1. HfIn4Mg2 (No. 65): r2SCAN bare plasma frequency ωpl 4.07 eV, square root of the mean-square Fermi velocity 6.50 ×10⁵ m/s, ρ0 × λ 20.6 ×10⁻¹⁶ Ω m², lowest Drude plasma frequency 3.52 eV, ħω_p (max) 4.61 eV, ρλ along the most favorable axis 15.6 ×10⁻¹⁶ Ω m²
2. GaHf2N (No. 160): r2SCAN bare plasma frequency ωpl 4.40 eV, square root of the mean-square Fermi velocity 6.12 ×10⁵ m/s, ρ0 × λ 16.0 ×10⁻¹⁶ Ω m², lowest Drude plasma frequency 3.28 eV, ħω_p (max) 4.86 eV, ρλ along the most favorable axis 13.6 ×10⁻¹⁶ Ω m²
3. Y3Nb2Al9 (Immm): r2SCAN bare plasma frequency ωpl 1.92 eV, square root of the mean-square Fermi velocity 2.44 ×10⁵ m/s, ρ0 × λ 36.1 ×10⁻¹⁶ Ω m², lowest Drude plasma frequency 1.53 eV, ħω_p (max) 2.27 eV, ρλ along the most favorable axis 27.2 ×10⁻¹⁶ Ω m²
4. Pd8CuP2 (C2/m): r2SCAN bare plasma frequency ωpl 4.06 eV, square root of the mean-square Fermi velocity 4.67 ×10⁵ m/s, ρ0 × λ 15.1 ×10⁻¹⁶ Ω m², lowest Drude plasma frequency 3.72 eV, ħω_p (max) 4.29 eV, ρλ along the most favorable axis 13.9 ×10⁻¹⁶ Ω m²
5. Sr2PtGa (R3m): r2SCAN+rVV10 bare plasma frequency ωpl 4.15 eV, square root of the mean-square Fermi velocity 5.12 ×10⁵ m/s, ρ0 × λ 15.7 ×10⁻¹⁶ Ω m², lowest Drude plasma frequency 3.54 eV, ħω_p (max) 4.43 eV, ρλ along the most favorable axis 14.4 ×10⁻¹⁶ Ω m²
6. NdPt3 (No. 221): r2SCAN bare plasma frequency ωpl 4.91 eV, square root of the mean-square Fermi velocity 5.09 ×10⁵ m/s, ρ0 × λ 12.2 ×10⁻¹⁶ Ω m²
7. Y3N2S (P63/mmc): r2SCAN bare plasma frequency ωpl 3.56 eV, square root of the mean-square Fermi velocity 6.55 ×10⁵ m/s, ρ0 × λ 25.5 ×10⁻¹⁶ Ω m², lowest Drude plasma frequency 0.90 eV, ħω_p (max) 4.32 eV, ρλ along the most favorable axis 17.4 ×10⁻¹⁶ Ω m²
8. NbV6Mo2 (C2/m): r2SCAN bare plasma frequency ωpl 5.10 eV, square root of the mean-square Fermi velocity 3.44 ×10⁵ m/s, ρ0 × λ 7.12 ×10⁻¹⁶ Ω m², lowest Drude plasma frequency 4.17 eV, ħω_p (max) 6.39 eV, ρλ along the most favorable axis 4.52 ×10⁻¹⁶ Ω m²
9. AuCuPd2 (No. 123): r2SCAN bare plasma frequency ωpl 6.29 eV, square root of the mean-square Fermi velocity 6.49 ×10⁵ m/s, ρ0 × λ 9.44 ×10⁻¹⁶ Ω m², lowest Drude plasma frequency 6.27 eV, ħω_p (max) 6.34 eV, ρλ along the most favorable axis 9.06 ×10⁻¹⁶ Ω m²
10. Co2P2Y (No. 129): r2SCAN bare plasma frequency ωpl 4.16 eV, square root of the mean-square Fermi velocity 4.54 ×10⁵ m/s, ρ0 × λ 13.6 ×10⁻¹⁶ Ω m², lowest Drude plasma frequency 2.71 eV, ħω_p (max) 4.72 eV, ρλ along the most favorable axis 10.6 ×10⁻¹⁶ Ω m²
11. AgAu4Sc (No. 12): r2SCAN bare plasma frequency ωpl 5.18 eV, square root of the mean-square Fermi velocity 6.77 ×10⁵ m/s, ρ0 × λ 13.2 ×10⁻¹⁶ Ω m², lowest Drude plasma frequency 4.69 eV, ħω_p (max) 5.53 eV, ρλ along the most favorable axis 11.8 ×10⁻¹⁶ Ω m²
12. In2IrSc (No. 63): r2SCAN bare plasma frequency ωpl 4.32 eV, square root of the mean-square Fermi velocity 5.51 ×10⁵ m/s, ρ0 × λ 15.4 ×10⁻¹⁶ Ω m², lowest Drude plasma frequency 3.89 eV, ħω_p (max) 4.95 eV, ρλ along the most favorable axis 12.1 ×10⁻¹⁶ Ω m²
13. Au9BiSr2 (No. 166): r2SCAN bare plasma frequency ωpl 3.60 eV, square root of the mean-square Fermi velocity 7.09 ×10⁵ m/s, ρ0 × λ 27.6 ×10⁻¹⁶ Ω m², lowest Drude plasma frequency 3.18 eV, ħω_p (max) 4.33 eV, ρλ along the most favorable axis 20.0 ×10⁻¹⁶ Ω m²
14. AgAl4Y5 (No. 123): r2SCAN bare plasma frequency ωpl 2.86 eV, square root of the mean-square Fermi velocity 3.90 ×10⁵ m/s, ρ0 × λ 26.8 ×10⁻¹⁶ Ω m², lowest Drude plasma frequency 1.95 eV, ħω_p (max) 3.21 eV, ρλ along the most favorable axis 20.9 ×10⁻¹⁶ Ω m²
15. Cu2F3 (No. 44): r2SCAN+U bare plasma frequency ωpl 1.81 eV, square root of the mean-square Fermi velocity 1.89 ×10⁵ m/s, ρ0 × λ 28.5 ×10⁻¹⁶ Ω m², lowest Drude plasma frequency 0.54 eV, ħω_p (max) 3.04 eV, ρλ along the most favorable axis 10.1 ×10⁻¹⁶ Ω m²
16. Pd2ZrGa (Pmmn): r2SCAN bare plasma frequency ωpl 3.45 eV, square root of the mean-square Fermi velocity 3.32 ×10⁵ m/s, ρ0 × λ 15.4 ×10⁻¹⁶ Ω m², lowest Drude plasma frequency 3.36 eV, ħω_p (max) 3.55 eV, ρλ along the most favorable axis 14.0 ×10⁻¹⁶ Ω m²
17. Pt2Ru3 (No. 12): r2SCAN bare plasma frequency ωpl 6.52 eV, square root of the mean-square Fermi velocity 4.68 ×10⁵ m/s, ρ0 × λ 5.88 ×10⁻¹⁶ Ω m², lowest Drude plasma frequency 6.15 eV, ħω_p (max) 6.75 eV, ρλ along the most favorable axis 5.62 ×10⁻¹⁶ Ω m²
18. YZnGe (P63/mmc): r2SCAN bare plasma frequency ωpl 2.62 eV, square root of the mean-square Fermi velocity 5.51 ×10⁵ m/s, ρ0 × λ 41.0 ×10⁻¹⁶ Ω m², lowest Drude plasma frequency 1.81 eV, ħω_p (max) 2.95 eV, ρλ along the most favorable axis 33.0 ×10⁻¹⁶ Ω m²
19. GeTe4Th4 (No. 12): r2SCAN+rVV10 bare plasma frequency ωpl 2.25 eV, square root of the mean-square Fermi velocity 3.84 ×10⁵ m/s, ρ0 × λ 40.5 ×10⁻¹⁶ Ω m², lowest Drude plasma frequency 1.16 eV, ħω_p (max) 3.00 eV, ρλ along the most favorable axis 25.7 ×10⁻¹⁶ Ω m²
20. Ge4Ni15Rh (No. 123): r2SCAN bare plasma frequency ωpl 2.33 eV, square root of the mean-square Fermi velocity 1.85 ×10⁵ m/s, ρ0 × λ 20.7 ×10⁻¹⁶ Ω m², lowest Drude plasma frequency 1.65 eV, ħω_p (max) 2.60 eV, ρλ along the most favorable axis 16.9 ×10⁻¹⁶ Ω m²
21. La2AgAl2 (C2/m): r2SCAN bare plasma frequency ωpl 2.38 eV, square root of the mean-square Fermi velocity 2.77 ×10⁵ m/s, ρ0 × λ 26.6 ×10⁻¹⁶ Ω m², lowest Drude plasma frequency 2.23 eV, ħω_p (max) 2.61 eV, ρλ along the most favorable axis 21.7 ×10⁻¹⁶ Ω m²
22. SrPdAl2 (Cmcm): r2SCAN bare plasma frequency ωpl 4.49 eV, square root of the mean-square Fermi velocity 6.36 ×10⁵ m/s, ρ0 × λ 16.5 ×10⁻¹⁶ Ω m², lowest Drude plasma frequency 3.59 eV, ħω_p (max) 5.08 eV, ρλ along the most favorable axis 13.5 ×10⁻¹⁶ Ω m²
23. Y3Mg3CuAgGa (P-6): r2SCAN bare plasma frequency ωpl 3.02 eV, square root of the mean-square Fermi velocity 3.32 ×10⁵ m/s, ρ0 × λ 19.1 ×10⁻¹⁶ Ω m², lowest Drude plasma frequency 2.61 eV, ħω_p (max) 3.70 eV, ρλ along the most favorable axis 11.9 ×10⁻¹⁶ Ω m²
24. Ga2LaPdPt2 (No. 65): r2SCAN bare plasma frequency ωpl 5.38 eV, square root of the mean-square Fermi velocity 7.30 ×10⁵ m/s, ρ0 × λ 13.0 ×10⁻¹⁶ Ω m², lowest Drude plasma frequency 3.62 eV, ħω_p (max) 7.73 eV, ρλ along the most favorable axis 7.06 ×10⁻¹⁶ Ω m²
25. Mg3NiY4 (No. 123): r2SCAN bare plasma frequency ωpl 3.44 eV, square root of the mean-square Fermi velocity 3.81 ×10⁵ m/s, ρ0 × λ 17.4 ×10⁻¹⁶ Ω m², lowest Drude plasma frequency 3.39 eV, ħω_p (max) 3.47 eV, ρλ along the most favorable axis 17.2 ×10⁻¹⁶ Ω m²
26. YbMnSi (Pnma): r2SCAN bare plasma frequency ωpl 1.17 eV, square root of the mean-square Fermi velocity 1.27 ×10⁵ m/s, ρ0 × λ 50.7 ×10⁻¹⁶ Ω m², lowest Drude plasma frequency 1.07 eV, ħω_p (max) 1.26 eV, ρλ along the most favorable axis 39.2 ×10⁻¹⁶ Ω m²
27. Ca6P3F (Cmc21): r2SCAN+rVV10 bare plasma frequency ωpl 1.53 eV, square root of the mean-square Fermi velocity 2.70 ×10⁵ m/s, ρ0 × λ 59.4 ×10⁻¹⁶ Ω m², lowest Drude plasma frequency 1.19 eV, ħω_p (max) 1.93 eV, ρλ along the most favorable axis 36.5 ×10⁻¹⁶ Ω m²
28. FeGe3V4 (No. 140): r2SCAN bare plasma frequency ωpl 1.03 eV, square root of the mean-square Fermi velocity 1.22 ×10⁵ m/s, ρ0 × λ 63.7 ×10⁻¹⁶ Ω m², lowest Drude plasma frequency 1.00 eV, ħω_p (max) 1.10 eV, ρλ along the most favorable axis 50.3 ×10⁻¹⁶ Ω m²
29. Ni2RhZn3 (No. 65): r2SCAN bare plasma frequency ωpl 5.00 eV, square root of the mean-square Fermi velocity 6.75 ×10⁵ m/s, ρ0 × λ 14.4 ×10⁻¹⁶ Ω m², lowest Drude plasma frequency 4.57 eV, ħω_p (max) 5.22 eV, ρλ along the most favorable axis 12.2 ×10⁻¹⁶ Ω m²
30. CaPt2SrZn (No. 44): r2SCAN bare plasma frequency ωpl 4.72 eV, square root of the mean-square Fermi velocity 6.55 ×10⁵ m/s, ρ0 × λ 15.3 ×10⁻¹⁶ Ω m², lowest Drude plasma frequency 3.87 eV, ħω_p (max) 5.52 eV, ρλ along the most favorable axis 11.4 ×10⁻¹⁶ Ω m²
31. Ag2Ca8Si (No. 8): r2SCAN bare plasma frequency ωpl 1.57 eV, square root of the mean-square Fermi velocity 2.21 ×10⁵ m/s, ρ0 × λ 49.0 ×10⁻¹⁶ Ω m², lowest Drude plasma frequency 1.27 eV, ħω_p (max) 1.72 eV, ρλ along the most favorable axis 41.4 ×10⁻¹⁶ Ω m²
32. Mg14SbSn (No. 187): r2SCAN bare plasma frequency ωpl 4.95 eV, square root of the mean-square Fermi velocity 7.21 ×10⁵ m/s, ρ0 × λ 15.3 ×10⁻¹⁶ Ω m², lowest Drude plasma frequency 4.53 eV, ħω_p (max) 5.69 eV, ρλ along the most favorable axis 12.3 ×10⁻¹⁶ Ω m²